Calculated properties

Crystal  Symmetry  System  Method  Remark  Result
ScCuSn  F-43m  -  SCAN  -  density of states N(E) averaged over approximately EF ± 0.2 eV 0.148 states/eV per atom
N2 Si1 Zn1  P3m1  at a pressure of 3 GPa  DFT (PBEsol)  without LO-TO splitting  maximum zone-center phonon frequency (no LO-TO splitting) 1014 cm⁻¹